## chromium antimony triselenide(100) surface in Pnma, orthorhombic, Sb-terminated, with Se, Se, Cr and 2 Se beneath
r2SCAN+rVV10 results
Δz of surface Sb (positive away from the slab center): -0.04 Å

## Ag1 Ca2 Pd3 Sn4 in P-4m2, tetragonal
r2SCAN results
bulk modulus B$_0$: 80 GPa

## O4 Rb1 Ti2 in P-1, triclinic
r2SCAN results
mean atomic volume: 14.0 Å³/atom

## Bi2 I1 Te1 in R-3m, rhombohedral
r2SCAN+rVV10 results
DOS at E$_F$ with SOC: 0.11 per eV per atom